## BiSbTe₃ (C2/m), ultrathin sheet, 2L
PET-OMAD-S+D3(BJ) (machine-learned potential) results
cleavage energy Ecl: 0.76 J/m^2

## GaAlO3 (R3m), sheet, 1 layer
PET-OMAD-S+D3(BJ) (machine-learned potential) results
remark: doubtful: the reference from which the result counts may be unsound
cleavage energy Ecl: 0.99 J/m^2